Calculated properties

r2SCAN+U gives AgV(SO4)2 (space group C2/m, No. 12) a formation energy of -1.63 eV/atom.